DFT results

Ta2NbIn intermetallic (No. 123) by r²SCAN => electron occupation of the 5p subshell per indium atom 2.4, In 5p-band center vs. E_F (occupied states) -3.06 eV